CoPt$_{6}$In (P4/mmm) by PBEsol+DMFT (remark: not the ground state) -> electronic specific heat coefficient 57.080 mJ/(mol K²)
AuCu$_{2}$GaS$_{4}$ (I$\bar{4}$2m), +2% isotropic strain within the (001) plane by PBEsol+DMFT -> electronic specific heat coefficient 13.592 mJ/(mol K²)
Fe$_{3}$Co$_{2}$Ni (P4mm) by PBEsol+DMFT -> electronic specific heat coefficient 88.14 mJ/(mol K²)
ZrCrB(001) surface (P4/nmm), slab thickness = 6.7 Å by PBEsol+DMFT -> electronic specific heat coefficient 6.180 mJ/(mol K²)
Hf$_{3}$NbN (Pm$\bar{3}$m) by PBEsol+DMFT -> electronic specific heat coefficient 6.965 mJ/(mol K²)
IrCo$_{5}$(10$\bar{1}$0) surface (P$\bar{6}$2m), slab thickness = 7.5 Å by PBEsol+DMFT -> electronic specific heat coefficient 100.26 mJ/(mol K²)
MgCoSn (P4/nmm) by PBEsol+DMFT -> electronic specific heat coefficient 8.109 mJ/(mol K²)
CaCo2SiP (I4mm), (100) surface, 3.8 Å film by PBEsol+DMFT -> electronic specific heat coefficient 11.375 mJ/(mol K²)
TiMnSb (P4/nmm) by PBEsol+DMFT -> electronic specific heat coefficient 5.268 mJ/(mol K²)
Rh$_{5}$Ni$_{3}$ (I$\bar{4}$m2), constrained to the Co$_{5}$Ni$_{3}$ lattice by PBEsol+DMFT -> electronic specific heat coefficient 40.848 mJ/(mol K²)
Zr$_{2}$VSe$_{6}$ (C2/m) by PBEsol+DMFT -> electronic specific heat coefficient 44.640 mJ/(mol K²)
VRuCoCd (P4mm) by PBEsol+DMFT -> electronic specific heat coefficient 7.176 mJ/(mol K²)
TiCuAl$_{2}$ (P4/mmm), constrained to the ScCuAl$_{2}$ lattice by PBEsol+DMFT -> electronic specific heat coefficient 6.052 mJ/(mol K²)
Sc$_{2}$TiZn$_{6}$(10$\bar{1}$0) surface (P6/mmm), slab thickness = 6.4 Å by PBEsol+DMFT -> electronic specific heat coefficient 36.936 mJ/(mol K²)
TiNb3W3Al (R3), +1.5% uniaxial strain along [11-20] by PBEsol+DMFT -> electronic specific heat coefficient 9.336 mJ/(mol K²)
Nb3Mn5Co3Zn (P3m1), -0.75% uniaxial strain along [0001] by PBEsol+DMFT -> electronic specific heat coefficient 45.22 mJ/(mol K²)